Formula & Space group & Functional & Mass density [g/cc] \\
\hline
BaAg5In2 intermetallic & No. 71 & r²SCAN & 7.89 \\